Formula  Space group  Theory  Result
Fe4Rh  I4/m  r²SCAN  unit cell volume 123.8 Å³; number of atoms in the cell 10
PrH₂  Fm-3m  MS2  unit-cell volume (Z = 4) 167.8 Å³
BeSiP2  I-42d  r²SCAN  conventional cell volume (Z = 4) 266.7 Å³
Zr₅Co  Cm  r²SCAN  unit cell volume 253.3 Å³; number of formula units Z 2
LiSrYS₃  Pnma  r²SCAN  conventional cell volume (Z = 4) 537.1 Å³
CdMgO₂  Cmc2₁  GGA-PBEsol  conventional cell volume (16 atoms) 207.8 Å³; volume per atom 12.99 Å³
Ni₂Ta₅Se₁₂  C2/m  r2SCAN+rVV10  unit cell volume 846.3 Å³; number of formula units Z 2; volume per atom 22.27 Å³
CdInSbS  R3m  vdW-DF2  volume of the unit cell (hexagonal axes) 409.8 Å³; number of atoms in the cell 12
Ta₄PdPt₅  Amm2  r²SCAN  unit cell volume 319.4 Å³; number of atoms in the cell 20
RuCu₂Zn₅  I4/mmm  r²SCAN  cell volume V 206.9 Å³; number of atoms in the cell 16
NbW₂Al₆  C222  r²SCAN  unit-cell volume 281.7 Å³; number of atoms in the cell 18
Hg₅Se₄Te  I-4m2  optB88-vdW  volume of the unit cell 648.2 Å³; number of atoms in the cell 20
Ni₂Cu₇  Immm  r²SCAN  unit-cell volume 201.1 Å³; number of formula units Z 2
Ti₂BiSbAs₂  Cm  GGA-PBEsol  volume of the unit cell (Z = 2) 231.7 Å³
MnVSe₃  P2₁/m  rVV10  unit cell volume 202.3 Å³; number of atoms in the cell 10; volume per atom 20.23 Å³
LaIr₂Sn₄  Pnma  r²SCAN  volume of the unit cell 609.6 Å³; number of atoms in the cell 28